First-principles data

r2SCAN+rVV10 predicts that monoclinic Cl1 Cu1 Se1 Te1 [P21/c] has a theoretical density of 5.07 g/cc, an energy relative to the most stable decomposition products of -23 meV per atom and a cohesive energy of 3.04 eV per atom.
r2SCAN+U predicts that monoclinic Fe4 O9 P2 [P21/c] has a theoretical smallest direct gap of 2.54 eV.
r2SCAN predicts that EuPdCuP2 [I-4m2] has a μ_0M_s of 0.96 T and a degree of spin polarisation at the Fermi energy of 47 %.
PBEsol predicts that rhombohedral Cd4 Pb1 S4 Se1 [R3m] (at the lattice parameters of Cd4HgS4Se) has a minimum optical phonon frequency ω_min at the Γ point (imaginary modes negative) of -28.30 cm⁻¹.